Zr2VNiGe2 (space group P-4m2)
functional: MACE-MPA-0 (machine-learned potential)
cell volume V (Z = 1): 100.0 Å³

InGaSe2 (space group P3m1)
functional: HSE06+D3
volume of the unit cell: 219.4 Å³
number of formula units Z: 2

Ga2AlAsNP (space group C2221)
functional: DFT-PBE
unit cell volume: 424.2 Å³
number of formula units Z: 4

LiLa4CuO8 (space group Cmmm)
functional: DFT-PBE
volume of the unit cell (28 atoms): 371.8 Å³
volume per atom: 13.28 Å³

Na2FBr (space group Pmmn)
functional: CHGNet 0.3.0 (machine-learned potential)
unit-cell volume: 164.1 Å³
number of atoms in the cell: 8
volume per atom: 20.51 Å³

TaNi (space group R-3m)
functional: DFT-r2SCAN
conventional cell volume (hexagonal axes, Z = 39): 1088 Å³

Zr6FeSb2 (space group P-62m)
functional: DFT-HSE06
cell volume V: 189.2 Å³
number of atoms in the cell: 9
volume per atom: 21.02 Å³

La2SbH3 (space group P-3m1)
functional: HSEsol
cell volume V: 107.2 Å³
number of atoms in the cell: 6

Zn3Al (space group Cmmm)
functional: vdW-DF-cx
conventional cell volume (Z = 2): 120.1 Å³

YTaO4 (space group Cmc21)
functional: DFT-PBEsol
cell volume: 313.4 Å³
number of atoms in the cell: 24

Ba8Sb4OH2 (space group I4/mmm)
functional: DFT-r2SCAN
unit-cell volume (30 atoms): 1033 Å³

Rb2LiAlF6 (space group P4/mmm)
functional: r2SCAN0
cell volume V: 135.7 Å³
number of atoms in the cell: 10

HfSiC2 (space group R3m)
functional: PBE0
cell volume V (hexagonal axes, Z = 3): 156.3 Å³

ordered Cd0.75Hg0.25S0.5Se0.5 (space group R3m)
functional: r2SCAN+D3(BJ)-ATM
volume of the conventional unit cell (hexagonal axes, 24 atoms): 645.8 Å³

Fe5O8 (space group C2/m)
functional: DFT-r2SCAN
cell volume V: 271.2 Å³
number of atoms in the cell: 26
volume per atom: 10.43 Å³

Sc2AlN3 (space group P-3m1)
functional: MACE-MPA-0 (machine-learned potential)
unit cell volume: 63.04 Å³
number of atoms in the cell: 6
volume per atom: 10.51 Å³

Zr2MoN2 (space group I4/mmm)
functional: DFT-PBEsol
volume of the unit cell (10 atoms): 128.4 Å³
volume per atom: 12.84 Å³

HfTiO4 (space group P-4m2)
functional: DFT-PBEsol
unit cell volume: 61.68 Å³
number of atoms in the cell: 6
volume per atom: 10.28 Å³

YP5 (space group P21/m)
functional: DFT-r2SCAN
unit cell volume: 245.5 Å³
number of formula units Z: 2

Ge2N2O (space group Cmc21)
functional: DFT-r2SCAN
conventional cell volume: 277.0 Å³
number of atoms in the cell: 20

Nb (space group Fd-3m)
functional: PET-MAD-S 1.6 (machine-learned potential)
unit cell volume: 447.2 Å³
number of atoms in the cell: 24
volume per atom: 18.63 Å³

fcc Nd (space group Fm-3m)
functional: r2SCAN+rVV10
unit cell volume: 139.4 Å³
number of atoms in the cell: 4

post-perovskite CaIrO3
functional: optB88-vdW
cell volume: 231.0 Å³
number of atoms in the cell: 20

HfAuSn (space group F-43m)
functional: vdW-DF3-opt1
unit cell volume: 267.0 Å³
number of atoms in the cell: 12